Simulation summary

Cs₂NaAlBi₂ (Ibam, #72)
functional: r2SCAN+rVV10
principal EFG component Vzz at the Cs site: -3.95 ×10²¹ V/m²
EFG asymmetry parameter η at the Cs site: 0.01
magnitude of CQ(Cs): 0.328 MHz
position of the highest-frequency peak in the cesium NQR spectrum: 0.070 MHz
principal EFG component Vzz at the Na site: 0.91 ×10²¹ V/m²
EFG asymmetry parameter η at the Na site: 0.08

LiTa₂NbO₈ (C2, #5)
functional: rev-vdW-DF2
remark: doubtful: it includes the strain energy of another functional's geometry
excess enthalpy over a mechanical mixture of C2/c LiTa₃O₈ and C2/c LiNb₃O₈: -2.211 meV per atom

Ti₂As (P31m, #157), V_Ti× center (12-fold site), supercell size: 54 atoms, chemical potential limit: As-rich
functional: r2SCAN+D3(BJ)
energy of formation: -0.90 eV

Sc₂TiN₃ (I4/mmm, #139)
functional: r2SCAN
incompressibility: 235 GPa

Ag2In2SeS3 (C2), Ag on In's site
functional: r2SCAN+rVV10 with HSE06 band edges
remark: further charges may be stable
(-1/-2) defect level above the top of the valence band: 1.13 eV
(-1/-2) defect level below the bottom of the conduction band: 0.22 eV

Ti2Mo2C3 (C2/m)
functional: r2SCAN
incompressibility: 232 GPa

RbNa₂GaO₃ (Cmcm, #63)
functional: HSE06
theoretical direct gap Eg^dir: 4.31 eV
theoretical band gap including spin-orbit coupling: 4.31 eV

RuSbAs (Pmn21), electrons
functional: r2SCAN + spin-orbit coupling
remark: The undoped crystal's own electrons and holes change the coefficient by 10 μV/K or more up to 10¹⁹ per cm³ at 600 K and up to 10²⁰ at 900 K, and the second set's often at heavier doping and lower temperature too. Those values, of which some even have their sign reversed, hang on the gap, and on giving electrons and holes the same relaxation time. r2SCAN usually makes a gap too narrow. HSE06 gives these bands a gap of 0.72 eV
highest power factor normalised by the relaxation time at room temperature: 8.7 ×10¹⁰ W/(m K² s)
highest power factor normalised by the relaxation time at 600 K: 29 ×10¹⁰ W/(m K² s)
highest power factor normalised by the relaxation time at 900 K: 56 ×10¹⁰ W/(m K² s)